DFT results

Within PET-OMat-S (machine-learned potential), orthorhombic ordered Mg0.25Hg0.75O (space group Cmmm, orthorhombic) (remark: without LO-TO splitting) is found to have a highest-frequency Γ mode without LO–TO splitting of 396 cm^-1.
Within PBEsol, tetragonal Hf4RhIn (space group P4/mmm, tetragonal) (-2.4% biaxial strain in the (001) plane) (remark: without LO-TO splitting) is found to have a highest-frequency Γ mode without LO–TO splitting of 166 cm^-1.
Within HSE06, V2CrFe (space group Fm-3m) (remark: without LO-TO splitting) is found to have a highest-frequency Γ mode without LO–TO splitting of 330 cm^-1.
Within r2SCAN, PoO2 (space group Fm-3m) (remark: without LO-TO splitting) is found to have a highest-frequency Γ mode without LO–TO splitting of 465 cm^-1.